Computed values

IrAgSn4 (P4/mmm) | HISS | cell volume 137.8 Å³ | number of formula units Z 1
SnCrKS4 (Pm, monoclinic) | DFT (r2SCAN) | unit-cell volume (Z = 1) 172.5 Å³ | volume per atom 24.64 Å³
ZnAuAs (F-43m, cubic) | PET-OMat-S (machine-learned potential) | cell volume V 241.7 Å³ | number of formula units Z 4 | volume per atom 20.14 Å³
rocksalt CdTe | AM05 | unit cell volume 218.4 Å³ | number of atoms in the cell 8 | volume per atom 27.30 Å³
CdBaO2 (P3_121, trigonal) | DFT (r2SCAN) | cell volume (12 atoms) 236.8 Å³ | volume per atom 19.73 Å³
SnTiCa2O6 (Fm-3m, cubic) | DFT (LDA) | unit-cell volume (40 atoms) 471.4 Å³
ZnCdHg (C2/c, monoclinic) | r2SCAN+rVV10 | cell volume (Z = 8) 489.1 Å³ | volume per atom 20.38 Å³
ZnCu2Sr2O2S2 (I4/mmm, tetragonal) | r2SCAN+D3(BJ)-ATM | volume of the conventional unit cell 279.0 Å³ | number of formula units Z 2